DFT results

When Cu2CdSnSe3S (Cm, No. 8) (for T = 300 K) is calculated with r²SCAN, the lattice thermal conductivity κ_L of an individual 100 nm crystallite along the a axis is 2.2 W/(m K), the lattice contribution to the thermal conductivity along b within one grain of size 100 nm is 2.1 W/(m K) and the lattice thermal conductivity along the c axis within a single 100 nm grain is 1.9 W/(m K).

We ran r²SCAN on GaAl3N4 (Pmn21) and found that its Fröhlich polaron constant α of conduction electrons is 0.665, its e⁻ polaron binding energy is 71 meV, its polaron effective mass m*_p (electron) is 0.34 m0, its Fröhlich coupling constant α for holes is 1.47 and its hole polaron binding energy is 159 meV.

When Li2EuSiO4 (I-42m, No. 121) is calculated with r²SCAN, the oxygen 2p occupation number per atom is 5.1 and the normalized first moment of the occupied O 2p projected density of states about the VBM is -6.54 eV.

When Na3Mn2SbO6 (C2/m, No. 12) is calculated with rMS-RPBEl, the calculated VBM–CBM gap is 1.02 eV.

We ran r²SCAN+rVV10 on Ir(001) in contact with RuO2(100) and found that its interfacial work of separation is 2.87 J m-2, its work of adhesion W_ad (at most 2γ_metal) is 2.87 J m-2, its equilibrium contact angle is 101 ° and its interface spacing is 1.47 angstrom.

When the (10-12) facet of hexagonal Laves phase MgIr2 is calculated with BEEF-vdW, on RPBE's structures, the O adsorption energy (BEEF-vdW) is -0.43 eV, the BEEF-vdW-computed energy of adsorption for CO is -2.17 eV and the ΔE_O* − ΔE_CO* (BEEF-vdW) is 1.75 eV.

We ran r²SCAN on HfNiPtCu (I-4m2, No. 119) and found that its Bader partial charge averaged over Hf sites is 1.77 e, its Bader partial charge averaged over Ni sites is -0.29 e, its Bader partial charge averaged over Pt sites is -1.31 e and its Bader partial charge averaged over Cu sites is -0.16 e.

We ran r²SCAN+rVV10 on Fm-3m Pt(111) on R-3m Bi2Te3(0001) and found that its shortest interatomic distance across the interface is 2.52 angstrom.